Calculated properties

Compound & Space group & Case & Functional & Remark & Result \\
\hline
NaMg(SO$_4$)F & C2/c & - & r2SCAN meta-GGA & - & gap slope with pressure 99.2 meV/GPa; calculated gap slope with log volume -6.49 eV; calculated least direct gap slope with log volume -6.49 eV; hydrostatic bulk modulus 65.4 GPa \\
BaSi2O2N2 & Pbcn & - & an estimate of Ce³⁺'s light (r2SCAN+U ΔSCF and a learned potential's force constants, scaled to measurement) & - & estimated energy of Ce³⁺'s 5d-4f emission 3.11 eV \\
La$_2$GeI$_2$ & R$\bar{3}$m & - & r2SCAN+rVV10 & - & mean on site force constant (La) 99 N/m; mean on site force constant (Ge) 85 N/m; mean on site force constant (I) 45 N/m \\
PbCd$_4$SeTe$_4$ & I4/mmm & - & HLE17 & - & density of states within about 0.2 eV of the Fermi level 0.305 states/eV per atom \\
TlAlO$_3$(121) slab & Pnma & - & r2SCAN meta-GGA & - & surface energy 1.1 J/m² \\
La$_3$Ga$_4$Cl & I4/mcm & p-type carriers & r2SCAN with spin–orbit coupling & The undoped crystal's own electrons and holes change the coefficient by 10 μV/K or more up to 10²¹ per cm³ at 300 K, up to 10²¹ at 600 K and up to 10²¹ at 900 K, and the second set's often at heavier doping and lower temperature too. Those values, of which some even have their sign reversed, hang on the overlap, and on giving electrons and holes the same relaxation time. r2SCAN can close a real gap. HSE06 gives these bands no gap & highest power factor over relaxation time (900 K) 0.10 ×10¹⁰ W/(m K² s) \\
Y$_3$Ir$_9$Sn$_3$Si$_2$ & P$\bar{6}$2m & - & r2SCAN meta-GGA & - & states at the Fermi level 0.29 per eV per atom \\
hexagonal ReB$_2$ & - & - & PET-OMATPES (a learned potential that was trained on r2SCAN), at its own relaxed structure and not DFT's & - & formation energy -0.5 eV per atom \\